Crystal & Space group & Method & Result \\
\hline
EuZnSe2 & R-3m & MACE-MPA-0 (machine-learned potential) & volume of the conventional unit cell (hexagonal axes, Z = 3) 288.4 Å³ \\
TcSnBa2O6 & P4/mmm & DFT (r2SCAN) & volume of the conventional unit cell 272.4 Å³; number of atoms in the cell 20; volume per atom 13.62 Å³ \\
PdCuAsS2 & Cmc2_1 & DFT (r2SCAN) & volume of the conventional unit cell (Z = 4) 352.6 Å³; volume per atom 17.63 Å³ \\
rocksalt SiC & - & DFT (PBE) & volume of the conventional unit cell (8 atoms) 66.52 Å³ \\
LiCrGe2O6 & C2/c & r2SCAN+U & volume of the conventional unit cell (Z = 4) 446.0 Å³ \\
InSc2N & P6_3/mmc & PET-MAD-S 1.6 (machine-learned potential) & volume of the conventional unit cell (Z = 2) 135.8 Å³; volume per atom 16.97 Å³ \\
HfSc2Mg & P4/mmm & DFT (PBEsol) & volume of the conventional unit cell (4 atoms) 90.46 Å³; volume per atom 22.61 Å³ \\
Cr2As & P4/nmm & PET-OMat-S (machine-learned potential) & volume of the conventional unit cell (Z = 2) 80.14 Å³; volume per atom 13.36 Å³ \\
Ag6Sr2Ba & P6/mmm & DFT (r2SCAN) & volume of the conventional unit cell (9 atoms) 248.9 Å³ \\
Al2S3 & R-3c & r2SCAN+rVV10 & volume of the conventional unit cell (hexagonal axes, Z = 6) 513.8 Å³ \\
InFrP2S7 & C2 & r2SCAN+rVV10 & volume of the conventional unit cell 583.2 Å³; number of atoms in the cell 22; volume per atom 26.51 Å³ \\
SnCu2Br6 & R-3 & vdW-DF3-opt2 & volume of the conventional unit cell (hexagonal axes, Z = 3) 728.5 Å³ \\
orthorhombic ZnSiN2 & Pna2_1 & DFT-LDA & volume of the conventional unit cell (Z = 4) 160.7 Å³ \\
HfZrSn2S8 & I-4m2 & DFT (r2SCAN) & volume of the conventional unit cell 569.0 Å³; number of atoms in the cell 24 \\
MgCu2SiS4 & Pmn2_1 & LAK & volume of the conventional unit cell (16 atoms) 309.1 Å³ \\
AlLuF6 & C222_1 & DFT (r2SCAN) & volume of the conventional unit cell (Z = 4) 382.1 Å³ \\
CuNiCo & P3m1 & EAM (force field) & volume of the conventional unit cell (3 atoms) 33.78 Å³ \\
Ti4CN3 & C2/m & GFN1-xTB (tight binding) & volume of the conventional unit cell (16 atoms) 149.7 Å³; volume per atom 9.359 Å³ \\
Be2Cd2SSe3 & Amm2 & PET-MAD-S 1.6 (machine-learned potential) & volume of the conventional unit cell 345.6 Å³; number of formula units Z 2; volume per atom 21.60 Å³ \\
TiFeSi & P-62m & DFT (r2SCAN) & volume of the conventional unit cell 118.6 Å³; number of formula units Z 3 \\
PbZrSr2O6 & I4/m & SevenNet-0 (machine-learned potential) & volume of the conventional unit cell (Z = 2) 297.1 Å³ \\
CsScSe2O8 & P-3m1 & MS2 & volume of the conventional unit cell (Z = 1) 229.4 Å³ \\
AuTa & P4/mmm & DFT (PBEsol) & volume of the conventional unit cell 33.96 Å³; number of formula units Z 1; volume per atom 16.98 Å³ \\
MoW7SnSr23O48 & P-1 & r2SCANh & volume of the conventional unit cell (Z = 1) 1171 Å³ \\
Pt5CrNb & P4/nmm & DFT (r2SCAN) & volume of the conventional unit cell 426.7 Å³; number of atoms in the cell 28 \\
Hf3Au2 & I4/mmm & PET-OMAD-S (machine-learned potential) & volume of the conventional unit cell (Z = 2) 195.0 Å³; volume per atom 19.50 Å³ \\
ZrHfSi2O8 & Pm & r2SCAN+D3(BJ) & volume of the conventional unit cell (12 atoms) 127.2 Å³; volume per atom 10.60 Å³ \\
α-Ta3Ge & - & DFT (r2SCAN) & volume of the conventional unit cell (Z = 8) 553.0 Å³ \\
D022 Al3Ti & - & DFT (PBEsol) & volume of the conventional unit cell (8 atoms) 124.6 Å³ \\
Al4NbMg & F-43m & hybrid DFT (HSE06) & volume of the conventional unit cell (Z = 4) 399.9 Å³; volume per atom 16.66 Å³ \\
YB4 & P4/mbm & DFT (r2SCAN) & volume of the conventional unit cell 202.6 Å³; number of formula units Z 4 \\
Cu3AsSe4 & Pc & PET-MAD-S 1.6 (machine-learned potential) & volume of the conventional unit cell (16 atoms) 342.0 Å³ \\